Calculated properties

With self-consistent phonons (a learned potential corrected by r2SCAN+rVV10, on DFT's structure as the potential relaxed it when warm), we obtain for cubic Na3Bi a vibrational free energy at 300 K by SCPH in a potential corrected to r2SCAN of -57.8 meV per atom, a volume at 300 K by SCPH in a potential corrected to r2SCAN of 28.01 Å³ per atom and an anharmonicity σ at 300 K by SCPH as relaxed by a learned potential corrected to r2SCAN+rVV10 of 0.32.